Calculated properties

Rb2Ca2SbBi (P4mm) | HSE06 hybrid DFT | unit cell volume (6 atoms) 253.5 Å³
Nb2Cu2TlRb3O2Te6 (P21, #4) | HSEsol | conventional cell volume (32 atoms) 1044 Å³ | volume per atom 32.61 Å³
Pd2Rb3CsH8 (P-4, #81) | MACE-MPA-0 (machine-learned potential) | unit cell volume (14 atoms) 310.7 Å³ | volume per atom 22.20 Å³
TiNa2FCl4 (P4/mmm, #123) | HSE06 hybrid DFT | unit cell volume 188.8 Å³ | number of formula units Z 1
SnHfS2Se2 (P3m1, #156) | optB88-vdW | unit cell volume (Z = 1) 150.1 Å³
BAl3SbAs3 (P3m1) | PET-OMat-S (machine-learned potential) | cell volume V (Z = 1) 181.4 Å³ | volume per atom 22.68 Å³
SnLa2O2Cl (P4/nmm, #129) | r2SCAN+rVV10 | volume of the conventional unit cell (12 atoms) 254.9 Å³
SrPtO3 (Cmcm) | HSE06 hybrid DFT | unit cell volume 247.9 Å³ | number of atoms in the cell 20
NiCo2O6 (C2/m) | r2SCAN+U+rVV10 | volume of the conventional unit cell (Z = 2) 177.3 Å³ | volume per atom 9.850 Å³
beta-Si3N4 (P63/m, #176) | PET-MAD-S 1.6 (machine-learned potential) | volume of the conventional unit cell 145.5 Å³ | number of atoms in the cell 14 | volume per atom 10.39 Å³
SnZnAuCuSe4 (I-4, #82) | HSE06 hybrid DFT | volume of the conventional unit cell 396.0 Å³ | number of atoms in the cell 16 | volume per atom 24.75 Å³
MgSnBi2 (I-42d) | r2SCAN meta-GGA | cell volume (16 atoms) 603.4 Å³
GaPdO2 (P63/mmc, #194) | GGA-PBEsol | unit cell volume (8 atoms) 89.70 Å³ | volume per atom 11.21 Å³
Zn3Hg3SeS3Te2 (Cm, #8) | Stillinger-Weber (force field) | unit-cell volume (Z = 2) 616.0 Å³
V2MoO6F4 (P21) | r2SCAN+rVV10 | volume of the conventional unit cell (Z = 2) 325.0 Å³
AlCo3Hf2 (R-3m, #166) | GGA-PBEsol | volume of the unit cell (hexagonal axes, Z = 3) 246.2 Å³ | volume per atom 13.68 Å³